Simulation summary

1. trigonal WAlScO6 (space group No. 163), at 600 K: r²SCAN phonon frequency below which 50% of the heat is carried 72 cm-1, phonon frequency below which 90% of the heat is carried 233 cm-1
2. β-OsP4 (space group P-1), at 300 K: r²SCAN phonon frequency below which 50% of the heat is carried 73 cm-1, phonon frequency below which 90% of the heat is carried 133 cm-1
3. tetragonal SnCrGaO6 (space group No. 102), at 600 K: r2SCAN+U phonon frequency below which 50% of the heat is carried 91 cm-1, phonon frequency below which 90% of the heat is carried 264 cm-1
4. orthorhombic VTi2O4 (space group No. 43), at 300 K: r2SCAN+U phonon frequency below which 50% of the heat is carried 88 cm-1, phonon frequency below which 90% of the heat is carried 236 cm-1
5. perovskite GaLuO3, at 300 K: r²SCAN phonon frequency below which 50% of the heat is carried 61 cm-1, phonon frequency below which 90% of the heat is carried 235 cm-1
6. CsYSe4 (space group P4/nbm), at 600 K: r2SCAN+rVV10 phonon frequency below which 50% of the heat is carried 34 cm-1, phonon frequency below which 90% of the heat is carried 95 cm-1
7. rhombohedral Y6SeO12 (space group No. 148), at 300 K: r²SCAN phonon frequency below which 50% of the heat is carried 72 cm-1, phonon frequency below which 90% of the heat is carried 163 cm-1
8. BiFe2ScO6 (space group R3), at 300 K: r2SCAN+U phonon frequency below which 50% of the heat is carried 45 cm-1, phonon frequency below which 90% of the heat is carried 204 cm-1
9. tetragonal ScBa2HO3 (space group No. 107), at 600 K: r²SCAN phonon frequency below which 50% of the heat is carried 48 cm-1, phonon frequency below which 90% of the heat is carried 328 cm-1
10. CaAgTaS4 (space group Cmcm), at 300 K: r2SCAN+rVV10 phonon frequency below which 50% of the heat is carried 35 cm-1, phonon frequency below which 90% of the heat is carried 155 cm-1
11. SrMo3O6(PO4)2 (space group P21/m), at 300 K: r2SCAN+U phonon frequency below which 50% of the heat is carried 49 cm-1, phonon frequency below which 90% of the heat is carried 224 cm-1
12. rhombohedral GdTlSe2 (space group No. 166), at 600 K: r2SCAN+rVV10 phonon frequency below which 50% of the heat is carried 37 cm-1, phonon frequency below which 90% of the heat is carried 142 cm-1
13. trigonal ZnS (space group No. 156), at 300 K: r²SCAN phonon frequency below which 50% of the heat is carried 62 cm-1, phonon frequency below which 90% of the heat is carried 108 cm-1
14. RbAuO (space group I4/mmm), at 300 K: r²SCAN phonon frequency below which 50% of the heat is carried 28 cm-1, phonon frequency below which 90% of the heat is carried 68 cm-1
15. orthorhombic Ti2MgO5 (space group No. 63), at 300 K: r²SCAN phonon frequency below which 50% of the heat is carried 92 cm-1, phonon frequency below which 90% of the heat is carried 460 cm-1
16. PtScTaO6 (space group P42nm), at 300 K: r²SCAN phonon frequency below which 50% of the heat is carried 68 cm-1, phonon frequency below which 90% of the heat is carried 151 cm-1
17. tetragonal MnSrGe (space group No. 129), at 300 K: r2SCAN+rVV10 phonon frequency below which 50% of the heat is carried 73 cm-1, phonon frequency below which 90% of the heat is carried 134 cm-1
18. tetragonal Al4Sr9Ba3O16F4 (space group No. 89), at 600 K: r²SCAN phonon frequency below which 50% of the heat is carried 57 cm-1, phonon frequency below which 90% of the heat is carried 401 cm-1
19. orthorhombic PbSr2O4 (space group No. 55), at 600 K: r²SCAN phonon frequency below which 50% of the heat is carried 52 cm-1, phonon frequency below which 90% of the heat is carried 153 cm-1
20. orthorhombic GaCuSeS (space group No. 24), at 300 K: r²SCAN phonon frequency below which 50% of the heat is carried 35 cm-1, phonon frequency below which 90% of the heat is carried 63 cm-1
21. HoHO (space group F-43m), at 600 K: r²SCAN phonon frequency below which 50% of the heat is carried 95 cm-1, phonon frequency below which 90% of the heat is carried 156 cm-1
22. distorted-rutile NbO2 (space group No. 88), at 300 K: r²SCAN phonon frequency below which 50% of the heat is carried 82 cm-1, phonon frequency below which 90% of the heat is carried 188 cm-1
23. hexagonal GaInZn2O5 (space group No. 194), at 600 K: r²SCAN phonon frequency below which 50% of the heat is carried 71 cm-1, phonon frequency below which 90% of the heat is carried 176 cm-1
24. trigonal CdPb2I6 (space group No. 162), at 300 K: r2SCAN+rVV10 phonon frequency below which 50% of the heat is carried 18 cm-1, phonon frequency below which 90% of the heat is carried 42 cm-1